Simulation summary

According to DFT (LDA), B1 hafnium carbide has a cell volume (8 atoms) of 95.98 Å³ and a volume per atom of 12.00 Å³.
According to DFT-HSE06, AlZn₂CaSi (#44) has a volume of the unit cell of 186.6 Å³ and a number of formula units Z of 2.
At the vdW-DF-cx level, C14 TiCr2 (P63/mmc) shows a unit cell volume of 156.4 Å³ and a number of formula units Z of 4.
At the DFT-r2SCAN level, Sn₂Zn₄Cd₅Mg (#139) shows a volume of the unit cell (24 atoms) of 485.6 Å³.
At the PET-OMat-S (machine-learned potential) level, Si₁₃C (#119) shows a unit cell volume of 525.3 Å³ and a number of formula units Z of 2.
At the TM level, Ga₂Sr₃S₆ (#139) shows a unit-cell volume of 518.5 Å³, a number of atoms in the cell of 22 and a volume per atom of 23.57 Å³.
According to DFT-PBE, C14 Mn₂Hf (#194) has a unit cell volume (Z = 4) of 169.3 Å³.
According to DFT-PBEsol, Al₂Ga₂P₃Sb (#160) has a cell volume (hexagonal axes) of 534.2 Å³ and a number of formula units Z of 3.